DFT results

| compound | space group | system | method | lowest Γ-point optical phonon frequency (r2SCAN, negative if imaginary) [cm⁻¹] | highest zone-centre mode frequency from r²SCAN, neglecting LO–TO splitting [cm⁻¹] | softest cell-doubling zone-boundary phonon in r2SCAN (imaginary frequencies given as negative) [cm⁻¹] | r²SCAN minimum phonon frequency (negative if imaginary, otherwise set to 0) [cm⁻¹] | phonon cutoff frequency from r2SCAN [cm⁻¹] | phonon DOS centroid (r2SCAN) [cm⁻¹] |
|---|---|---|---|---|---|---|---|---|---|
| tetragonal Cu$_2$SrGeS$_4$ | I$\bar{4}$2m | element: Cu | r2SCAN, harmonic | 53 | 403 | 53 | 0 | 419 | 183 |
| monoclinic NbTiNdO$_6$ | P2$_1$/c | - | r2SCAN, harmonic | 46 | 859 | 42 | 0 | 859 | 364 |